| Compound | Space group | Functional | Result |
|---|---|---|---|
| CsLi₅Bi₂ | P3m1 | r²SCAN | conventional cell volume 232.3 Å³; number of formula units Z 1 |
| beta-beryllium monoxide | - | r²SCAN | conventional cell volume (Z = 4) 56.88 Å³ |